Computed values

## Li3Zn2OsO6 (lithium zinc osmium oxide) (No. 12)
r2SCAN results
largest atomic magnetic moment: 1.40 Bohr magnetons
magnetisation μ0M: 0.00 T
energy advantage of parallel spin alignment over the best alternative arrangement: -48 meV per magnetic atom

## KMnBr2Cl2 (No. 146)
PBE results
largest atomic magnetic moment: 3.41 Bohr magnetons
magnetisation μ0M: 0.00 T
energy advantage of parallel spin alignment over the best alternative arrangement: 0.0 meV per magnetic atom

## intermetallic FeBe3 (No. 194)
r2SCAN results
largest atomic magnetic moment: 1.92 Bohr magnetons
magnetisation μ0M: 0.61 T
absolute spin polarisation at the Fermi level: 39 %
energy advantage of parallel spin alignment over the best alternative arrangement: 39.7 meV per magnetic atom

## Fe2TaVO6 (iron tantalum vanadium oxide) (No. 146)
r2SCAN results
largest atomic magnetic moment: 3.54 Bohr magnetons
magnetisation μ0M: 0.22 T
energy advantage of parallel spin alignment over the best alternative arrangement: -106.6 meV per magnetic atom